DFT (r2SCAN) run on V2InN (P6_3/mmc) finished: total spin moment per formula unit = 0.00 μB